Calculated properties

We ran DFT-HSE06 on NaSn2VBr8 (P2/m) and found that its highest V on-site moment magnitude within atom-centered spheres is 1.84 μ_B.

When Mo2Si4O7(PO4)4 (P-1) is calculated with DFT-HSE06, the highest Mo on-site moment magnitude within atom-centered spheres is 0.42 μ_B.

We ran DFT-HSE06 on Ti2SbSe2 (R-3m) and found that its highest Ti on-site moment magnitude within atom-centered spheres is 0.56 μ_B.

When Cd2Mn3O8 (C2/m) is calculated with DFT-HSE06, the highest Mn on-site moment magnitude within atom-centered spheres is 2.68 μ_B.

We ran DFT-HSE06 on SrMnTeO6 (P312) and found that its highest Mn on-site moment magnitude within atom-centered spheres is 2.64 μ_B.

When TaWO5 (C2/c) is calculated with DFT-HSE06, the highest W on-site moment magnitude within atom-centered spheres is 0.40 μ_B.

When BiFe2InO6 (R3) is calculated with DFT-HSE06, the highest Fe on-site moment magnitude within atom-centered spheres is 3.99 μ_B.

We ran DFT-HSE06 on Y2Se (P-3m1) and found that its highest Y on-site moment magnitude within atom-centered spheres is 0.23 μ_B.